PET-MAD-S 1.6 (machine-learned potential) run on cubic Cs2HgGeCl6 (space group Fm-3m) finished: unit cell volume = 1190 Å³, number of atoms in the cell = 40
r2SCAN+rVV10 run on tetragonal CsZn4P3 (space group P4/mmm) finished: unit cell volume = 167.8 Å³, number of formula units Z = 1
MACE-MPA-0 (machine-learned potential) run on orthorhombic PbSbO2Br (space group Cmcm) finished: unit cell volume = 418.8 Å³, number of atoms in the cell = 20
optB86b-vdW run on InAl2AsSb2 (space group P3m1) finished: unit cell volume (Z = 1) = 176.3 Å³
r²SCAN run on orthorhombic TiIrO4 (space group Pmmm) finished: unit cell volume (24 atoms) = 253.5 Å³
r2SCAN+D4 run on monoclinic HgZn7P8Se8S16 (space group C2) finished: unit cell volume = 1718 Å³, number of formula units Z = 2
GGA-PBEsol run on hexagonal SrLiSn (space group P6_3/mmc) finished: unit cell volume = 328.8 Å³, number of formula units Z = 4
GGA-PBEsol run on FeCoPt2 (space group R3m) finished: unit cell volume (hexagonal axes) = 159.6 Å³, number of formula units Z = 3